Simulation summary

Q: What does DFT-r2SCAN give for Ta4RhPt7 (C2, No. 5)?
A: The density ρ is 19.32 g/cm³, the decomposition energy (negative if stable) is 23 meV/atom, the cohesive energy E_c is 7.19 eV atom⁻¹ and the density of states at the Fermi energy is 0.48 per eV per atom.